At the PET-OMat-S (machine-learned potential) level, NbMoGe<sub>2</sub>Si<sub>2</sub> (F222) shows a cell volume (Z = 4) of 362.4 Å³.
According to DFT (r2SCAN), MgZr<sub>3</sub>Pt<sub>2</sub> (P4/mmm) has a unit cell volume of 116.1 Å³ and a number of formula units Z of 1.
At the PET-MAD-S 1.6 (machine-learned potential) level, ZnIn<sub>2</sub>GeN<sub>4</sub> (Fmm2) shows a volume of the conventional unit cell of 428.2 Å³ and a number of formula units Z of 4.
According to DFT (PBEsol), Ba<sub>4</sub>CuZn (P4/mmm) has a volume of the unit cell (6 atoms) of 231.2 Å³.
At the GFN1-xTB (tight binding) level, Ru<sub>6</sub>Ir (P-3m1) shows a unit-cell volume of 199.2 Å³, a number of atoms in the cell of 14 and a volume per atom of 14.23 Å³.
According to PET-OMAD-S (machine-learned potential), TaNb<sub>2</sub>W<sub>2</sub>V (Cmmm) has a cell volume V of 193.8 Å³ and a number of formula units Z of 2.
According to DFT (PBEsol), CrCo<sub>2</sub> (Fmmm) (remark: doubtful: it relaxed to a cell whose proportions differ from the given one's by over 8%) has a unit cell volume (12 atoms) of 123.4 Å³ and a volume per atom of 10.28 Å³.
At the DFT (r2SCAN) level, NiAuZn (P2<sub>1</sub>/m) shows a cell volume V of 82.98 Å³, a number of atoms in the cell of 6 and a volume per atom of 13.83 Å³.
At the DFT (r2SCAN) level, V<sub>4</sub>AlSi<sub>2</sub>As<sub>5</sub> (Cmm2) shows a unit cell volume of 355.0 Å³ and a number of atoms in the cell of 24.
At the PET-OMat-S+D3(BJ) (machine-learned potential) level, SbF<sub>3</sub> (Ama2) shows a unit cell volume of 257.8 Å³ and a number of formula units Z of 4.
At the DFT (r2SCAN) level, BaThP<sub>2</sub> (P6<sub>3</sub>/mmc) shows a unit cell volume of 238.9 Å³, a number of atoms in the cell of 8 and a volume per atom of 29.86 Å³.
According to hybrid DFT (HSE06), Li<sub>2</sub>CuGaSb<sub>2</sub> (P-4m2) has a cell volume of 119.4 Å³, a number of formula units Z of 1 and a volume per atom of 19.90 Å³.
According to MACE-MPA-0 (machine-learned potential), ZrSnS<sub>4</sub> (Imma) has a cell volume V of 582.2 Å³ and a number of formula units Z of 4.
According to DFT (PBEsol), AgCNS (Cm) (remark: doubtful: it relaxed to a cell whose proportions differ from the given one's by over 8%) has a volume of the conventional unit cell (Z = 2) of 173.4 Å³ and a volume per atom of 21.68 Å³.
According to DFT (r2SCAN), Tl<sub>2</sub>La<sub>2</sub>Ag<sub>4</sub>ThTe<sub>8</sub> (C2/m) has a volume of the conventional unit cell of 1120 Å³ and a number of formula units Z of 2.
According to DFT (PBE), Zr<sub>2</sub>Ni<sub>3</sub>Si<sub>4</sub> (Cmce) has a unit cell volume (Z = 4) of 496.8 Å³ and a volume per atom of 13.80 Å³.
According to DFT (r2SCAN), Ti<sub>4</sub>C<sub>3</sub>Pb (R-3m) has a unit cell volume (hexagonal axes) of 308.7 Å³ and a number of atoms in the cell of 24.
According to PET-OMat-S (machine-learned potential), CaNi4O8 (R-3m) has a conventional cell volume (hexagonal axes, Z = 3) of 473.1 Å³ and a volume per atom of 12.13 Å³.
According to PET-MAD-S 1.6 (machine-learned potential), CdH<sub>2</sub> (Fm-3m) has a volume of the unit cell (12 atoms) of 124.4 Å³ and a volume per atom of 10.36 Å³.
At the r2SCAN0 level, SrPbSe<sub>2</sub> (P4/mmm) shows a volume of the unit cell (4 atoms) of 119.4 Å³.
At the DFT (PBEsol) level, Zr2MoN3 (C2/m) shows a cell volume V of 264.5 Å³ and a number of atoms in the cell of 24.
At the r2SCAN+U+rVV10 level, spinel MgMn<sub>2</sub>O<sub>4</sub> (I4<sub>1</sub>/amd) shows a unit cell volume of 303.2 Å³ and a number of formula units Z of 4.
At the DFT (r2SCAN) level, Ca<sub>3</sub>YZn<sub>4</sub> (P4/mmm) shows a unit cell volume (Z = 1) of 191.4 Å³.
According to DFT (PBEsol), MgAs<sub>2</sub>O<sub>6</sub> (P-42<sub>1</sub>m) has a conventional cell volume of 178.3 Å³, a number of atoms in the cell of 18 and a volume per atom of 9.908 Å³.
At the rigid-ion Morse (force field) level, Li<sub>2</sub>Ge<sub>2</sub>O<sub>5</sub> (Ccc2) shows a unit cell volume of 476.0 Å³ and a number of formula units Z of 4.
At the DFT (PBEsol) level, YPd<sub>2</sub>Ga (Fm-3m) shows a unit cell volume of 277.9 Å³ and a number of atoms in the cell of 16.
According to DFT (r2SCAN), Rb2Na3Br5 (C2/m) has a unit cell volume of 653.2 Å³ and a number of atoms in the cell of 20.
At the r2SCAN+D4 level, SbTeSe<sub>4</sub> (P2/m) shows a unit cell volume of 163.0 Å³ and a number of atoms in the cell of 6.
According to DFT (PBE), Ta<sub>4</sub>V<sub>3</sub>C<sub>7</sub> (R-3m) has a unit cell volume (hexagonal axes, Z = 3) of 433.8 Å³.
At the r2SCAN+rVV10 level, Y<sub>4</sub>C<sub>4</sub>Te (P-1) shows a unit-cell volume of 186.4 Å³ and a number of atoms in the cell of 9.
According to r2SCAN+rVV10, LiSnI<sub>3</sub> (Imm2) has a unit cell volume of 356.3 Å³ and a number of formula units Z of 2.
At the DFT (r2SCAN) level, CsNaPH (P3m1) shows a unit-cell volume of 110.2 Å³ and a number of atoms in the cell of 4.